{"formula": "TmCuO2", "sg": "P6_3/mmc, no. 194", "xc": "r2SCAN", "remark": "4f moments left out", "net moment per formula unit [μB]": 0.00}